DFT results

With DFT-r2SCAN, we obtain for Sr2RhO4 in I4_1/acd, tetragonal (at 300 K) a median free path of the heat carriers of 24 nm, a thermal-conductivity-weighted median phonon group velocity of 2.8 km s⁻¹ and a median lifetime of the phonons responsible for heat conduction of 7.2 ps.
Calculations on Li3CuO3 in P4_2/mnm, tetragonal (at 300 K) with DFT-r2SCAN yield a median free path of the heat carriers of 53 nm, a thermal-conductivity-weighted median phonon group velocity of 3.3 km s⁻¹ and a median lifetime of the phonons responsible for heat conduction of 13 ps.
With DFT-r2SCAN, we obtain for MnIn4SnS8 in R3m (at 600 K) a median free path of the heat carriers of 24 nm, a thermal-conductivity-weighted median phonon group velocity of 2.2 km s⁻¹ and a median lifetime of the phonons responsible for heat conduction of 9.8 ps.
Calculations on Ba3MgSb2O9 in P63/mmc (at 300 K) with DFT-r2SCAN yield a median free path of the heat carriers of 20 nm, a thermal-conductivity-weighted median phonon group velocity of 2.6 km s⁻¹ and a median lifetime of the phonons responsible for heat conduction of 6.7 ps.